Computed values

Se5S (C2) was studied in DFT-r2SCAN, where its density ρ equals 4.08 g cm⁻³, its ΔE vs. competing phases equals 18 meV atom⁻¹ and its crystal binding energy relative to isolated atoms equals 2.58 eV atom⁻¹.
Within r2SCAN+rVV10, TcP3(100) grown on CdP2(100) is found to have an ideal work of separation (W_sep) of 1.16 J m⁻², a minimum atom–atom distance between film and substrate of 2.50 Å and an interfacial dipole energy of 0.68 eV.
Sc7Pd2Te2 (Imm2) was studied in DFT-r2SCAN, where its mean atoms-in-molecules (AIM) charge on Sc equals 1.33 e, its mean atoms-in-molecules (AIM) charge on Pd equals -2.95 e and its mean atoms-in-molecules (AIM) charge on Te equals -1.71 e.
Within r2SCAN+rVV10, TlPCl3 (P-1) is found to have a distance to the convex hull of 83 meV atom⁻¹, a crystal binding energy relative to isolated atoms of 2.84 eV atom⁻¹, a density ρ of 3.61 g cm⁻³ and a formation energy per atom including spin-orbit coupling of -0.836 eV atom⁻¹.